Q: What does r²SCAN give for Bi2NiFeTi2 [I-42d]?
A: The unsigned on-site spin magnetic moment (Ti, w/ SOC) is 0.64 Bohr magnetons and the unsigned on-site spin magnetic moment (Fe, w/ SOC) is 1.57 Bohr magnetons.

Q: What does r2SCAN+rVV10 give for BiAgLa2 [P4/mmm]?
A: The unsigned on-site spin magnetic moment (La, w/ SOC) is 0.25 Bohr magnetons and the net spin moment μS from a spin-orbit calculation is 0.96 μB per formula unit.

Task: estimate the r2SCAN+U result for HfMn2Ba3O9 [P63/mmc].
Answer: unsigned on-site spin magnetic moment (Mn, w/ SOC) 2.59 Bohr magnetons

Task: estimate the r2SCAN+rVV10 result for Ta2CoS5 [Cmcm].
Answer: unsigned on-site spin magnetic moment (Co, w/ SOC) 1.37 Bohr magnetons

Q: What does r²SCAN give for NpSc2Ag2S6 [C2/m]?
A: The unsigned on-site spin magnetic moment (Np, w/ SOC) is 2.76 Bohr magnetons.

Task: estimate the r²SCAN result for RbHgPdF6 [C2].
Answer: unsigned on-site spin magnetic moment (Pd, w/ SOC) 0.61 Bohr magnetons and net spin moment μS from a spin-orbit calculation 1.00 μB per formula unit

Task: estimate the r2SCAN+U+rVV10 result for WRb2OCl5 [I4mm].
Answer: unsigned on-site spin magnetic moment (W, w/ SOC) 0.32 Bohr magnetons

Q: What does r²SCAN give for BaRu2Xe5F22 [Fmmm]?
A: The unsigned on-site spin magnetic moment (Ru, w/ SOC) is 1.61 Bohr magnetons and the net spin moment μS from a spin-orbit calculation is 5.98 μB per formula unit.

Q: What does r2SCAN+U give for NpK3Br6 [P21/c]?
A: The unsigned on-site spin magnetic moment (Np, w/ SOC) is 3.65 Bohr magnetons and the net spin moment μS from a spin-orbit calculation is 3.88 μB per formula unit.

Q: What does r²SCAN give for Sr3Th2PuN6 [C2/m]?
A: The unsigned on-site spin magnetic moment (Pu, w/ SOC) is 3.52 Bohr magnetons and the net spin moment μS from a spin-orbit calculation is 3.83 μB per formula unit.

Q: What does r²SCAN give for PuU2LiS4 [P2/m]?
A: The unsigned on-site spin magnetic moment (U, w/ SOC) is 2.24 Bohr magnetons and the unsigned on-site spin magnetic moment (Pu, w/ SOC) is 4.68 Bohr magnetons.

Task: estimate the r²SCAN result for PtLaO3 [P21/m].
Answer: unsigned on-site spin magnetic moment (Pt, w/ SOC) 0.32 Bohr magnetons, unsigned on-site spin magnetic moment (O, w/ SOC) 0.13 Bohr magnetons and net spin moment μS from a spin-orbit calculation 0.82 μB per formula unit

Q: What does r2SCAN+U give for PuKGeO5 [C2/c]?
A: The unsigned on-site spin magnetic moment (Pu, w/ SOC) is 2.55 Bohr magnetons and the net spin moment μS from a spin-orbit calculation is 2.85 μB per formula unit.

Q: What does r²SCAN give for UPaS4 [I41/amd]?
A: The unsigned on-site spin magnetic moment (Pa, w/ SOC) is 0.39 Bohr magnetons, the unsigned on-site spin magnetic moment (U, w/ SOC) is 2.20 Bohr magnetons and the net spin moment μS from a spin-orbit calculation is 2.78 μB per formula unit.

Q: What does r2SCAN+rVV10 give for Au2GaTa2Se4 [P3m1]?
A: The unsigned on-site spin magnetic moment (Ta, w/ SOC) is 0.23 Bohr magnetons.

Task: estimate the r2SCAN+rVV10 result for ThEuAs2 [R-3m].
Answer: unsigned on-site spin magnetic moment (Eu, w/ SOC) 6.67 Bohr magnetons

Task: estimate the r²SCAN result for Np2RhCsS4 [Cmcm].
Answer: unsigned on-site spin magnetic moment (Rh, w/ SOC) 0.35 Bohr magnetons, unsigned on-site spin magnetic moment (Np, w/ SOC) 3.26 Bohr magnetons and net spin moment μS from a spin-orbit calculation 6.53 μB per formula unit

Task: estimate the r2SCAN+rVV10 result for NpBi2Tl3S6 [C2/m].
Answer: unsigned on-site spin magnetic moment (Np, w/ SOC) 3.45 Bohr magnetons

Task: estimate the r²SCAN result for RaCo2P2 [I4/mmm].
Answer: unsigned on-site spin magnetic moment (Co, w/ SOC) 0.56 Bohr magnetons and net spin moment μS from a spin-orbit calculation 1.04 μB per formula unit

Q: What does r²SCAN give for Ir2AgF11 [I4/mcm]?
A: The unsigned on-site spin magnetic moment (Ir, w/ SOC) is 0.71 Bohr magnetons.

Task: estimate the r²SCAN result for Ni6CrSb [P4/mmm].
Answer: unsigned on-site spin magnetic moment (Cr, w/ SOC) 2.50 Bohr magnetons and net spin moment μS from a spin-orbit calculation 2.91 μB per formula unit

Task: estimate the r²SCAN result for Na2PbUS4 [P2/m].
Answer: unsigned on-site spin magnetic moment (U, w/ SOC) 1.81 Bohr magnetons

Task: estimate the r²SCAN result for Nb3Pu2LiN6 [C2/m].
Answer: unsigned on-site spin magnetic moment (Pu, w/ SOC) 3.75 Bohr magnetons

Task: estimate the r2SCAN+U result for IrNiLaO6 [P312].
Answer: unsigned on-site spin magnetic moment (Ni, w/ SOC) 1.03 Bohr magnetons, unsigned on-site spin magnetic moment (Ir, w/ SOC) 0.97 Bohr magnetons and unsigned on-site spin magnetic moment (O, w/ SOC) 0.19 Bohr magnetons

Q: What does r2SCAN+U give for Co2TeO3 [C2/c]?
A: The unsigned on-site spin magnetic moment (Co, w/ SOC) is 2.44 Bohr magnetons.

Q: What does r²SCAN give for OsK2Rb3O6 [C2/m]?
A: The unsigned on-site spin magnetic moment (Os, w/ SOC) is 0.38 Bohr magnetons and the net spin moment μS from a spin-orbit calculation is 0.93 μB per formula unit.

Q: What does r²SCAN give for AuZr [P4/mmm]?
A: The unsigned on-site spin magnetic moment (Zr, w/ SOC) is 0.44 Bohr magnetons.

Task: estimate the r²SCAN result for Al2Ir2CoFeZr2 [P-4m2].
Answer: unsigned on-site spin magnetic moment (Co, w/ SOC) 1.46 Bohr magnetons

Task: estimate the r2SCAN+rVV10 result for Fr2KGdI6 [Fm-3m].
Answer: unsigned on-site spin magnetic moment (Gd, w/ SOC) 6.97 Bohr magnetons and net spin moment μS from a spin-orbit calculation 6.97 μB per formula unit

Task: estimate the r²SCAN result for AlGaIrCo [P4mm].
Answer: unsigned on-site spin magnetic moment (Co, w/ SOC) 0.71 Bohr magnetons and net spin moment μS from a spin-orbit calculation 0.46 μB per formula unit

Task: estimate the r2SCAN+U+rVV10 result for VBiRbI6 [P312].
Answer: unsigned on-site spin magnetic moment (V, w/ SOC) 2.69 Bohr magnetons

Q: What does r2SCAN+U+rVV10 give for In2Mn3I8 [C2/m]?
A: The unsigned on-site spin magnetic moment (Mn, w/ SOC) is 4.62 Bohr magnetons.